{"formula": "Fe4Co3", "sg": "R-3m", "xc": "r2SCAN, quasi-harmonic to first order, at constant pressure, with the electrons' part, if any", "heat capacity at constant pressure at 300 K by r2SCAN [J/(mol K)]": 161.7}
{"formula": "RhPTe", "sg": "P213", "xc": "PBEsol", "lowest optical phonon at the zone centre (negative if imaginary) [cm⁻¹]": 109.6, "mean linear thermal expansion coefficient at 300 K [10⁻⁶/K]": 6.489, "mean Grüneisen parameter at 300 K": 1.438, "heat capacity at constant pressure at 300 K [J/(mol K)]": 67.71, "entropy at 298.15 K [J/(mol K)]": 79.68, "birefringence (extraordinary less ordinary index)": 0.000}